Simulation summary

| formula | space group | theory | result |
|---|---|---|---|
| Sm<sub>2</sub>Fe<sub>17</sub>N<sub>3</sub> | R-3m | r2SCAN | magnetic moment at the samarium sites with 4f moments omitted -0.13 μ_B; magnetic moment at the nitrogen sites with 4f moments omitted 0.05 μ_B |
| Pr2Co2Al | Immm | r2SCAN | magnetic moment at the praseodymium sites with 4f moments omitted -0.10 μ_B; magnetic moment at the cobalt sites with 4f moments omitted 1.53 μ_B |